Task: estimate the DFT-r2SCAN result for BaYSi₄ (Pbam, orthorhombic).
Answer: imaginary part of the interband dielectric function at 0.5 eV 109, imaginary part of the interband dielectric function at 0.75 eV 59, imaginary part of the interband dielectric function at 1 eV 39, imaginary part of the interband dielectric function at 1.25 eV 28, imaginary part of the interband dielectric function at 1.5 eV 21 and imaginary part of the interband dielectric function at 2 eV 14

Task: estimate the DFT-r2SCAN result for α-quartz BeF2 (P3121) (remark: without LO-TO splitting).
Answer: highest phonon wavenumber at q = 0 (without LO–TO splitting) 878 cm^-1

Task: estimate the r2SCAN with HSE06 band edges result for a La_Ba center in BaSrO₂ (R3̄m, rhombohedral) (remark: further charges may be stable).
Answer: (+1/0) donor level above the valence band 3.99 eV and (+1/0) donor level below the conduction band 0.01 eV

Q: What does DFT-r2SCAN give for Ti₅Nb (Cmmm, orthorhombic)?
A: The average partial charge on titanium by Bader partitioning is 0.25 e and the average partial charge on niobium by Bader partitioning is -1.26 e.

Q: What does DFT-HSE06 give for the (011̄5) face of Ba₂Mg(BO₃)₂ (R3̄m, rhombohedral) (O-terminated, with 2 O beneath, from the bulk band edges)?
A: The surface electron affinity χ is -0.73 eV.

Q: What does DFT-r2SCAN give for the (001) surface of LaRhGe (C2/m) (15.6 Å film)?
A: The theoretical energy gap is 0.00 eV.

Q: What does PBEsol+SOC give for MgMnPt₂ (Pmmm, orthorhombic) (P = 3 GPa)?
A: The electronic DOS in a window of about ±0.4 eV centered on the Fermi energy is 0.389 states/eV per atom, the largest on-site spin moment is 3.783 Bohr magnetons and the maximum magnitude of the site-projected orbital moment is 0.030 Bohr magnetons.

Q: What does r2SCAN+U give for BiNiIrO₆ (P4₂nm, tetragonal)?
A: The mh (∥ ab) is 7.2 m0 and the hole effective mass along c is 24 m0.

Task: estimate the DFT-r2SCAN result for Na3ClBr2 (P-3m1) (at 0.5 GPa).
Answer: unit-cell edge length a 4.100 Å, lattice parameter c 10.04 Å, mass per unit volume 3.002 g/cm3, mean NN distance 2.883 Å and ⟨d⟩ from the Na site to its 6 NNs 2.900 Å

Task: estimate the DFT-r2SCAN result for YMgCo2Ni2 (Imm2).
Answer: E_AFM − EFM at the same geometry 43.4 meV per magnetic atom, Δ(E_↑↓ − E_↑↑) per 1% increase in cell volume 0.38 meV per magnetic atom, ratio of local moment magnitudes in the ferromagnetic state to those in the antiferromagnetic state 1.08 and excess volume ΔV/V of the FM configuration over the antiparallel configuration 0.12 %

Task: estimate the r2SCAN shifted to the HSE06 gap result for half-Heusler ScNiBi.
Answer: long-wavelength index of refraction 4.30, high-frequency dielectric constant ε∞ 18.5, refractive index at 589 nm 4.82, absorption threshold for vertical transitions at α = 1 μm⁻¹ 1.30 eV, theoretical offset of the absorption onset above the band gap 1.04 eV and absorption threshold for vertical transitions at α = 10 μm⁻¹ 1.33 eV

Q: What does r2SCAN+rVV10 give for C₂₀H₂₀Cl₂N₄PtS₄ (P1̄, triclinic)?
A: The linear pressure coefficient of Eg is -170 meV/GPa, the theoretical hydrostatic deformation potential of the gap (dE_g/dlnV) is 1.92 eV, the theoretical slope of the minimum direct gap vs. ln(V/V0) is 2.20 eV and the hydrostatic bulk modulus is 11.3 GPa.

Task: estimate the PET-OMat-S (machine-learned potential) result for Ca₄BiS₂I (I4/mmm, tetragonal).
Answer: frequency of the lowest Γ-point optical mode (negative values denote imaginary frequencies) -47.76 cm^-1

Task: estimate the r2SCAN+rVV10 result for a Sn_Cu center in rhombohedral β-CuCNS (1-in-8 replacement) (remark: doubtful: differences from other cells or methods may come from unequal k-meshes, smearings or other settings).
Answer: largest on-site spin moment 0.115 Bohr magnetons

Task: estimate the DFT-r2SCAN result for LiSr₃SbO₆ (R3̄c, rhombohedral).
Answer: Li phonon band center 259 cm^-1, Sr phonon band center 147 cm^-1, Sb phonon band center 246 cm^-1 and O phonon band center 383 cm^-1

Q: What does DFT-r2SCAN give for Ca2Rh3Ir (R-3m)?
A: The elastic constant C11 is 223 GPa, the elastic constant C12 is 98.2 GPa, the elastic constant C13 is 107 GPa, the elastic constant C33 is 247 GPa, the elastic constant C44 is 51.8 GPa and the elastic constant C14 is 10.2 GPa.

Q: What does DFT-r2SCAN give for Ca₂LaNi₉ (R3̄m, rhombohedral)?
A: The saturation magnetic polarisation Js is 0.16 T and the electron spin polarisation at εF is -44 %.

Q: What does DFT-r2SCAN give for Mg4Zr15O34 (P-1) (temperature: 300)?
A: The lattice thermal conductivity along [001] at 300 K obtained by solving the BTE with r2SCAN force constants is 1.84 W/(m·K).

Q: What does DFT-HSE06 give for interstitial Cu in amorphous Hf2Si2O5N2 (remark: this method missed its lab check in oxides; a learned potential made the glass; only 3 of 6 sites gave a value)?
A: The 1σ site-to-site variation in the vertical trap level above EV, charge state change +1 to +2 is 0.54 eV.

Q: What does OFR2 give for a Ga_Ge center in willemite-type Zn₂GeO₄ (1-in-6 replacement)?
A: The cell spin magnetic moment is 1 Bohr magnetons and the largest on-site spin moment is 0.223 Bohr magnetons.

Task: estimate the HSE06 with spin–orbit coupling result for conduction-band electrons in Ba₆ZrS₈ (Fm3̄m, cubic).
Answer: S at carrier concentration 1e+18 cm⁻³ and T = 300 K -544 μV/K, S at carrier concentration 1e+19 cm⁻³ and T = 300 K -347 μV/K, S at carrier concentration 1e+20 cm⁻³ and T = 300 K -164 μV/K and S at carrier concentration 1e+21 cm⁻³ and T = 300 K -44 μV/K

Q: What does r2SCAN+rVV10 give for cubic ScAl₃(100) deposited on cubic BN(100), lattice match 2 (remark: this method failed a lab check: work of separation)?
A: The ideal work of separation (W_sep) is 3.43 J/m2.

Task: estimate the DFT-r2SCAN result for Ba₃MgSi₂O₈ (P3̄, trigonal).
Answer: high-frequency dielectric constant ε∞ 3.28, ionic part of the relative permittivity 15.9, refr. index 1.81, optical birefringence 0.018, below-bandgap Fresnel reflectance 0.083 and optical polarizability 20.5 Å³ per formula unit

Task: estimate the DFT-r2SCAN result for L21 Cu₂ZnAl (Fm3̄m, cubic).
Answer: average partial charge on copper by Bader partitioning -0.80 e, average partial charge on zinc by Bader partitioning 0.10 e and average partial charge on aluminum by Bader partitioning 1.49 e